{"formula": "BiLa2Te", "sg": "I41/amd", "case": "(101) surface, film 11.6 angstroms in thickness", "xc": "LDA", "calculated band gap [eV]": 0.00}
{"formula": "RhRb2Br2Cl4", "sg": "I4/mmm", "xc": "r2SCAN+rVV10", "calculated band gap [eV]": 0.00}
{"formula": "Ga2GeS", "sg": "I-42d", "xc": "HSEsol", "calculated band gap [eV]": 1.61}
{"formula": "InAs", "xc": "rVV10", "calculated band gap [eV]": 0.00, "measured": "band gap 0.36 eV (cubic, 300 K)"}
{"formula": "Bi2Pb2S5", "sg": "P3m1", "case": "ordering with P3m1 symmetry, 36% of pairs unlike", "xc": "PBE0", "remark": "doubtful", "calculated band gap [eV]": 0.31}
{"formula": "RhLiNa2Cl6", "sg": "R3", "xc": "PBEsol", "calculated band gap [eV]": 1.96}
{"formula": "NbCa3N3", "sg": "Cmcm", "xc": "r2SCAN", "calculated band gap [eV]": 0.90}
{"formula": "BiTi8O7", "sg": "Cmmm", "xc": "HSE06", "calculated band gap [eV]": 0.00}
{"formula": "CdTl3Rb3F8", "sg": "R-3m", "xc": "HSE06", "calculated band gap [eV]": 4.96}
{"formula": "ZnBi2B2O7", "sg": "Pba2", "case": "geometry optimized with r2SCAN", "xc": "r2SCANh", "calculated band gap [eV]": 3.64, "measured": "ZnBi2B2O7 (phase not stated): band gap 3.03 eV"}
{"formula": "IrLa3O7", "sg": "Cmcm", "xc": "r2SCAN+rVV10", "calculated band gap [eV]": 0.00}
{"formula": "Mo2K3Cl9", "sg": "P63/m", "xc": "HSE06", "calculated band gap [eV]": 3.60}